orthorhombic YBiSn2O7 (space group Imma), negative charge carriers (e⁻)
functional: HSE06 with spin–orbit coupling
highest power factor over relaxation time (with a coefficient of at least 100 microvolt per K, 300 K): 3.2 ×10¹⁰ W/(m K² s)

rhombohedral ScNb3(PO4)6 (space group R3), holes
functional: HSE06 with spin–orbit coupling
remark: The holes are so heavy that they may hop rather than move in bands, which the calculation assumes
highest power factor over relaxation time (300 K): 7.9 ×10¹⁰ W/(m K² s)
highest power factor over relaxation time (600 K): 7.6 ×10¹⁰ W/(m K² s)
highest power factor over relaxation time (900 K): 7.0 ×10¹⁰ W/(m K² s)